Calculated properties

| crystal | symmetry | system | theory | remark | result |
|---|---|---|---|---|---|
| D019 Ni₃In | - | uniaxial [0001] strain of -2.4% | DFT-PBEsol | - | volume 12 Å³ per atom |
| ZrSc₂Fe₃Pt₆ | C2/m, #12 | - | r2SCAN+rVV10 | doubtful: it includes the strain energy of another functional's geometry | enthalpy of mixing ΔH_mix from the P4/mmm end members ScFePt₂ and ZrFePt₂ -10.14 meV/atom |
| silicon-nitrogen-oxygen glass (40 at.% Si, 40 at.% N and 20 at.% O) | - | Y substitutional on Si, site-averaged | hybrid DFT (HSE06) | this method failed its lab check in oxides; a learned potential made the glass | acceptor level (0/−) above E_v 0.91 eV; acceptor level (0/−) below E_c 3.78 eV |
| Ba3P2 | P-3m1 | - | r2SCAN+rVV10 shifted to the HSE06 gap | - | long-wavelength limit of the optical refractive index n_∞ 2.83; ion-clamped dielectric constant 8.00; index of refraction at 589 nm 3.15; optical birefringence (λ → ∞) 0.143; birefringence Δn at 589 nm 0.369; energy at which direct absorption first reaches 1 per micrometre 1.09 eV |
| Ti₄Ta₂Ga₃C₃ | C2/c, #15 | - | DFT (r2SCAN) | - | 3d orbital population per Ti atom (occupied states) 2.8; Ti 3d-band center vs. E_F (occupied states) -2.47 eV; 5d orbital population per Ta atom (occupied states) 3.9; Ta 5d-band center vs. E_F (occupied states) -3.28 eV; 4s orbital population per Ga atom (occupied states) 1.2; Ga 4s-band center vs. E_F (occupied states) -6.20 eV |
| RhSn2 | I4/mcm | - | DFT (r2SCAN) | - | density of states N(E) averaged over approximately E_F ± 0.4 eV 0.371 states/eV per atom |
| Cs₂LiVS₄ | Fddd, #70 | - | r2SCAN+rVV10 | - | electric field gradient V_zz at S 1.37 ×10²¹ V/m²; η of the EFG at S 0.05; size of the S NMR quadrupolar coupling C_Q 2.31 MHz; highest S NQR frequency 1.15 MHz |
| LiScNiSn | F-43m, #216 | - | DFT (r2SCAN) | - | calculated minimum direct band gap 1.00 eV; calculated SOC-corrected band gap 0.54 eV |
| AlB2-type holmium diboride | - | (0001) face, terminated by a half-occupied layer of Ho, with 2 B beneath | DFT (r2SCAN) | - | outward displacement of the outermost Ho atoms relative to the slab centre -0.19 Å |
| Al₆IrO₁₂ | R-3, #148 | temperature: 300, mass of: Al, mass: 114.8 | Boltzmann equation in r2SCAN, with Al's mass set to 114.8 | without scattering by spins | phonon thermal conductivity along the b axis at T = 300 K from r²SCAN Boltzmann transport calculations with the mass of one atomic species modified 8.10 W/m·K; κ_L along c at 300 K (r2SCAN BTE, mass of one atomic species changed) 8.30 W/m·K |
| SrGeAs₂ | I-42d, #122 | - | r2SCAN+rVV10 | elastically unstable | mass density 4.89 g/cm3 |
| Rb₂YZn₃F₁₂ | R-3m, #166 | - | DFT (r2SCAN) | - | magnetic moment 0.0 μB/atom |